DFT results

compound & symmetry & functional & result \\
\hline
triclinic KLiSb2Cl8 & P-1 & r²SCAN+rVV10 & ⟨V_Bader⟩(K) 21.3 Å³; ⟨V_Bader⟩(Li) 4.0 Å³; ⟨V_Bader⟩(Sb) 22.2 Å³; ⟨V_Bader⟩(Cl) 32.8 Å³ \\
tetragonal CrMn2Ir & P4/mmm & r2SCAN meta-GGA & N(EF) 0.31 per eV per atom \\